First-principles data

## TiTaWMo (F-43m)
r²SCAN results
density of states at the Fermi energy including spin-orbit interaction: 1.18 per eV per atom

## La$_3$Zn$_2$Sn$_2$ (Immm)
r²SCAN results
density of states at the Fermi energy including spin-orbit interaction: 0.56 per eV per atom

## Mg$_3$Au$_2$Zn$_2$P$_4$ (P-3m1)
r²SCAN results
density of states at the Fermi energy including spin-orbit interaction: 0.10 per eV per atom

## La$_6$BiAs$_2$Se$_3$ (C2/m)
r²SCAN+rVV10 results
density of states at the Fermi energy including spin-orbit interaction: 0.40 per eV per atom

## HfMoGe (Pnma)
r²SCAN results
density of states at the Fermi energy including spin-orbit interaction: 0.36 per eV per atom

## La$_4$IrSn$_3$ (Pmm2)
r²SCAN results
density of states at the Fermi energy including spin-orbit interaction: 0.82 per eV per atom

## Zr$_6$GaTe (I4/mmm)
r²SCAN results
density of states at the Fermi energy including spin-orbit interaction: 1.05 per eV per atom

## Hg3TeS2 (Cc)
r²SCAN+rVV10 results
density of states at the Fermi energy including spin-orbit interaction: 0.001 per eV per atom

## CaScPt$_2$Ga$_4$ (Amm2)
r²SCAN results
density of states at the Fermi energy including spin-orbit interaction: 0.42 per eV per atom

## La$_2$AgSn$_3$ (Fmmm)
r²SCAN results
density of states at the Fermi energy including spin-orbit interaction: 0.35 per eV per atom

## Ta$_4$CrMn$_3$ (P4/mmm)
r²SCAN results
density of states at the Fermi energy including spin-orbit interaction: 0.34 per eV per atom
cohesive energy per atom with spin-orbit coupling (SOC): 5.50 eV/atom

## BaCu$_3$Sb$_2$ (C2/m)
r²SCAN results
density of states at the Fermi energy including spin-orbit interaction: 0.27 per eV per atom